With DFT (PBE), we obtain for rhombohedral ScInN<sub>2</sub> (space group R-3m) a volume of the conventional unit cell (hexagonal axes, 12 atoms) of 147.0 Å³.
With DFT (r2SCAN), we obtain for tetragonal NiZnAl<sub>4</sub> (space group I4<sub>1</sub>/amd) a cell volume V (24 atoms) of 383.5 Å³.
With DFT (r2SCAN), we obtain for Hf2ZrNbMoC5 (space group P6_3mc, No. 186) a volume of the unit cell of 236.0 Å³ and a number of atoms in the cell of 20.
Calculations on monoclinic Tl<sub>2</sub>ScInO<sub>4</sub> (space group P2/m) with hybrid DFT (HSE06) yield a volume of the unit cell of 120.5 Å³ and a number of formula units Z of 1.
With r2SCAN+U, we obtain for tetragonal Fe<sub>2</sub>IrO<sub>6</sub> (space group P4<sub>2</sub>/mnm) a unit-cell volume of 188.3 Å³, a number of atoms in the cell of 18 and a volume per atom of 10.46 Å³.
With MACE-MPA-0 (machine-learned potential), we obtain for tetragonal YGaAl<sub>2</sub> (space group P4/mmm) a volume of the conventional unit cell (Z = 1) of 77.41 Å³ and a volume per atom of 19.35 Å³.
Calculations on trigonal Ti<sub>6</sub>O (space group P-31c) with DFT (PBE) yield a unit cell volume of 215.0 Å³, a number of atoms in the cell of 14 and a volume per atom of 15.36 Å³.
Calculations on tetragonal BaCa<sub>2</sub>Zn (space group I4/mmm) with DFT (r2SCAN) yield a cell volume of 612.2 Å³ and a number of formula units Z of 4.